DFT results

Within r²SCAN+rVV10, BaAg8Te6 (space group #148) is found to have an energy above hull of 84 meV/atom, a cohesive energy of 3.11 eV/atom, a states at Fermi level of 0.58 per eV per atom, an unenhanced Sommerfeld coefficient of 20.6 mJ/(mol K²), a density of 6.95 g/cm³ and a formation energy with spin-orbit coupling of -0.273 eV/atom.
Sr2ZnGa4Al3 (space group #115) was studied in r²SCAN, where its energy above hull equals 31 meV/atom, its cohesive energy equals 3.13 eV/atom, its states at Fermi level equals 0.20 per eV per atom, its unenhanced Sommerfeld coefficient equals 4.8 mJ/(mol K²) and its density equals 4.76 g/cm³.
Within r²SCAN, Ni2ZrSb (space group #194) is found to have an isochoric heat capacity (50 K) of 28.8 J/(mol K), an isochoric heat capacity (100 K) of 66.4 J/(mol K), an isochoric heat capacity (200 K) of 89.2 J/(mol K), an isochoric heat capacity (298 K) of 94.8 J/(mol K), an isochoric heat capacity (600 K) of 98.4 J/(mol K) and an isochoric heat capacity (1000 K) of 99.2 J/(mol K).
ZrRu3C (space group Pm-3m) was studied in a learned potential, harmonic, on a structure that the potential relaxed and DFT didn't, where its ratio of the lowest phonon gap's upper edge to its lower (1 if there is no gap) by a learned potential equals 1.56, its zero-point energy by a learned potential equals 51.5 meV per atom and its vibrational entropy at 298 K by a learned potential equals 123.5 J/(mol K).
Ta4Mn7Si (space group #164) (double counting: fixed, bands: pbesol, kelvin: 600) was studied in PBEsol+DMFT at 600 K with a fixed double counting, where its magnetic ions' share of the states at the poorer edge of the gap by DMFT, taken as 0 if there is no gap or a wide band sets it equals 0.00 % and its electronic heat capacity coefficient by DMFT equals 64 mJ/(mol K²).
Within r²SCAN, Th2Co7 (space group P63/mmc) is found to have an energy above hull of 53 meV/atom, a cohesive energy of 5.03 eV/atom, a states at Fermi level of 0.98 per eV per atom, an unenhanced Sommerfeld coefficient of 20.79 mJ/(mol K²), a density of 10.98 g/cm³ and a formation energy with spin-orbit coupling of -0.051 eV/atom.
The (110) surface of TiNiSb (space group F-43m) (6.2 Å film) was studied in PBEsol+DMFT, where its electronic heat capacity coefficient γ equals 10.932 mJ/(mol K²).
Within r²SCAN, LaRh2P2 (space group #129) is found to have an isochoric heat capacity (50 K) of 29.5 J/(mol K), an isochoric heat capacity (100 K) of 70.0 J/(mol K), an isochoric heat capacity (200 K) of 104.0 J/(mol K), an isochoric heat capacity (298 K) of 114.5 J/(mol K), an isochoric heat capacity (600 K) of 122.0 J/(mol K) and an isochoric heat capacity (1000 K) of 123.5 J/(mol K).
ZnGa2GeP4 (space group #82) was studied in r²SCAN, harmonic, at constant volume, where its harmonic heat capacity at 298 K by r2SCAN equals 173.6 J/(mol K).
Measurements on Mn2O3(H2O) (phase not stated) find a heat capacity of 31 cal/(mol K) (291 to 322 K). MnO(OH) (space group #62) was studied in r²SCAN+U, where its isochoric heat capacity (50 K) equals 5.2 J/(mol K), its isochoric heat capacity (100 K) equals 19.2 J/(mol K), its isochoric heat capacity (200 K) equals 44.4 J/(mol K), its isochoric heat capacity (298 K) equals 59.6 J/(mol K), its isochoric heat capacity (600 K) equals 79.6 J/(mol K) and its isochoric heat capacity (1000 K) equals 88.8 J/(mol K).
Within a learned potential, harmonic, on a structure that the potential relaxed and DFT didn't, La3Ga5SiO14 (space group #143) is found to have a ratio of the lowest phonon gap's upper edge to its lower (1 if there is no gap) by a learned potential of 1.04, a zero-point energy by a learned potential of 70.1 meV per atom and a vibrational entropy at 298 K by a learned potential of 465 J/(mol K).
MgTi2Ga2 (space group P4/mbm) was studied in r²SCAN, where its energy above hull equals 57 meV/atom, its cohesive energy equals 3.72 eV/atom, its states at Fermi level equals 0.34 per eV per atom, its unenhanced Sommerfeld coefficient equals 4.05 mJ/(mol K²) and its density equals 5.12 g/cm³.
Within r²SCAN+rVV10, V4S9Br4 (space group P4/nmm) is found to have a vibrational entropy (50 K) of 56 J/(mol K), a vibrational entropy (100 K) of 160 J/(mol K), a vibrational entropy (200 K) of 350 J/(mol K), a vibrational entropy (298 K) of 490 J/(mol K), a vibrational entropy (600 K) of 765 J/(mol K) and a vibrational entropy (1000 K) of 978 J/(mol K).
Experiment gives unstrained VC (Fm-3m) a Sommerfeld coefficient of 3.14 mJ/(mol K²) (nearly stoichiometric composition). Within PBEsol+DMFT, rock salt VC (space group #225) (strained +3.38% in shear between [110] and [001]) is found to have an electronic heat capacity coefficient γ of 3.012 mJ/(mol K²).
Within r²SCAN, Ir2Al8Ge (space group C2/m) is found to have an energy above hull of 72 meV/atom, a cohesive energy of 4.74 eV/atom, a states at Fermi level of 0.24 per eV per atom, an unenhanced Sommerfeld coefficient of 6.4 mJ/(mol K²), a density of 6.54 g/cm³ and a formation energy with spin-orbit coupling of -0.478 eV/atom.
LaNbO3 (space group #28) was studied in PET-MAD, harmonic, at constant volume, on a structure that the potential relaxed and DFT didn't, where its harmonic heat capacity at 298 K by a learned potential equals 100.0 J/(mol K).
MgScTiCSn (space group Pmmm) was studied in PBEsol+DMFT, where its electronic heat capacity coefficient γ equals 9.185 mJ/(mol K²).
Within PBEsol+DMFT, ZrNi2Si2 (space group #139) is found to have an electronic heat capacity coefficient γ of 6.370 mJ/(mol K²).
MgPd6As2 (space group #12) was studied in r²SCAN, where its energy above hull equals 110 meV/atom, its cohesive energy equals 3.94 eV/atom, its states at Fermi level equals 0.43 per eV per atom, its unenhanced Sommerfeld coefficient equals 9.18 mJ/(mol K²) and its density equals 9.76 g/cm³.
Within r²SCAN, RhCu2Zn (space group #119) is found to have an energy above hull of 53 meV/atom, a cohesive energy of 3.84 eV/atom, a states at Fermi level of 0.35 per eV per atom, an unenhanced Sommerfeld coefficient of 3.32 mJ/(mol K²) and a density of 9.80 g/cm³.
Within r²SCAN, La3Au4Zn2 (space group Amm2) is found to have an energy above hull of 36 meV/atom, a cohesive energy of 3.92 eV/atom, a states at Fermi level of 0.64 per eV per atom, an unenhanced Sommerfeld coefficient of 13.59 mJ/(mol K²), a density of 10.54 g/cm³ and a formation energy with spin-orbit coupling of -0.782 eV/atom.
Sc4GaAl3 (space group R-3m) was studied in r²SCAN, where its energy above hull equals 34 meV/atom, its cohesive energy equals 4.22 eV/atom, its states at Fermi level equals 0.35 per eV per atom, its unenhanced Sommerfeld coefficient equals 6.64 mJ/(mol K²) and its density equals 3.61 g/cm³.
Within r²SCAN, dolomite-type SrSn(BO3)2 (space group R-3) is found to have an isochoric heat capacity (50 K) of 26 J/(mol K), an isochoric heat capacity (100 K) of 68 J/(mol K), an isochoric heat capacity (200 K) of 124 J/(mol K), an isochoric heat capacity (298 K) of 159 J/(mol K), an isochoric heat capacity (600 K) of 212 J/(mol K) and an isochoric heat capacity (1000 K) of 233 J/(mol K).
Ca2Pd6Te (space group C2/m) was studied in r²SCAN, where its energy above hull equals 79 meV/atom, its cohesive energy equals 4.05 eV/atom, its states at Fermi level equals 0.53 per eV per atom, its unenhanced Sommerfeld coefficient equals 11.25 mJ/(mol K²), its density equals 8.13 g/cm³ and its formation energy with spin-orbit coupling equals -0.595 eV/atom.